{"compound": "TaSeO5", "space_group": "P1", "system": "electrons", "method": "r2SCAN + spin-orbit coupling", "max. power factor/τ (T = 300 K) [×10¹⁰ W/(m K² s)]": 7.8, "max. power factor/τ (T = 600 K) [×10¹⁰ W/(m K² s)]": 17, "max. power factor/τ (T = 900 K) [×10¹⁰ W/(m K² s)]": 21}
{"compound": "BaLaAgSe3", "space_group": "Cmcm, no. 63", "system": "p-type conduction", "method": "HSE06 + spin-orbit coupling", "max. power factor/τ (T = 300 K) [×10¹⁰ W/(m K² s)]": 5.4, "max. power factor/τ (T = 600 K) [×10¹⁰ W/(m K² s)]": 15, "max. power factor/τ (T = 900 K) [×10¹⁰ W/(m K² s)]": 24}